Simulation summary

We ran DFT (r2SCAN) on AgInTe2 (Pmn21) and found that its conventional cell volume (8 atoms) is 275.0 Å³.
We ran DFT (PBEsol) on wurtzite BP and found that its volume of the unit cell is 46.18 Å³ and its number of formula units Z is 2.
We ran DFT (r2SCAN) on LiSr2NF2 (Immm) and found that its unit cell volume is 209.8 Å³, its number of atoms in the cell is 12 and its volume per atom is 17.48 Å³.
We ran DFT (PBEsol) on tetragonal ScAlN$_{2}$ (No. 123) and found that its cell volume (4 atoms) is 39.68 Å³ and its volume per atom is 9.921 Å³.
We ran r2SCAN0+SOC on Sr2MgS3 (P-3m1) and found that its unit cell volume is 143.1 Å³, its number of atoms in the cell is 6 and its volume per atom is 23.85 Å³.
When orthorhombic Sr$_{2}$MgMoN$_{4}$ (No. 62) is calculated with DFT (PBEsol), the unit cell volume (Z = 4) is 477.8 Å³.
We ran DFT (r2SCAN) on Hf2ON2 (Cc) and found that its unit cell volume (Z = 4) is 251.2 Å³ and its volume per atom is 12.56 Å³.
We ran MACE-MPA-0 (machine-learned potential) on cubic IrAl$_{2}$ (No. 225) and found that its unit cell volume is 204.2 Å³ and its number of formula units Z is 4.
When orthorhombic Hf$_{2}$TaPtSi$_{4}$ (No. 25) is calculated with DFT (PBEsol), the cell volume is 127.4 Å³ and the number of atoms in the cell is 8.
When MgSnF6 (Fm-3m) is calculated with PET-MAD-S 1.6 (machine-learned potential), the volume of the unit cell is 489.5 Å³ and the number of formula units Z is 4.
We ran DFT (r2SCAN) on rhombohedral Ca$_{2}$La$_{2}$Pd$_{15}$ (No. 166) and found that its conventional cell volume (hexagonal axes, 57 atoms) is 1028 Å³.
We ran DFT (r2SCAN) on cubic MgTiCuZn (No. 216) and found that its volume of the unit cell (Z = 4) is 240.8 Å³.